DFT results

Compound	Space group	Method	Directionally averaged hole effective mass (harmonic mean) [m₀]
InGa3P2Sb2	P-4m2	r2SCAN	0.095